First-principles data

crystal & space group & method & result \\
\hline
Al$_3$Pt & C2/m & PBE & cell volume (8 atoms) 125.0 Å³ \\
CsF$_4$NaNi & I4mm & SevenNet-0 (machine-learned potential) & cell volume (Z = 2) 254.3 Å³ \\
Ge2VO6 & C2/c & r²SCAN+U & cell volume 453.2 Å³; number of atoms in the cell 36 \\
AlHfS$_2$ & R$\bar{3}$m & MACE-MPA-0 (machine-learned potential) & cell volume (hexagonal axes) 245.3 Å³; number of formula units Z 3; volume per atom 20.44 Å³ \\
GaGeSb & Imm2 & r²SCAN+rVV10 & cell volume 317.8 Å³; number of atoms in the cell 12 \\
KNO2 & Amm2 & LAK & cell volume (8 atoms) 120.3 Å³ \\
Ag2BeS2 & Ibam & r²SCANh & cell volume 346.8 Å³; number of formula units Z 4 \\
1T-PtSSe & - & vdW-DF-cx & cell volume (Z = 1) 57.69 Å³ \\
AlSnTa$_4$ & I422 & PET-OMAD-S (machine-learned potential) & cell volume (12 atoms) 215.6 Å³ \\
AsCuGeTe & I2$_1$2$_1$2$_1$ & r²SCAN+rVV10 & cell volume (16 atoms) 383.4 Å³ \\
cubic PbTiO3 & Pm-3m & r2SCAN & cell volume 61.14 Å³; number of formula units Z 1 \\
wolframite-type O$_4$ScTa & - & PBEsol & cell volume 138.5 Å³; number of atoms in the cell 12; volume per atom 11.54 Å³ \\